Computed values

According to DFT (r2SCAN), silver gallium sulfide (Ag2GaS3) (space group Imm2, #44) has a volume of the unit cell (12 atoms) of 262.4 Å³.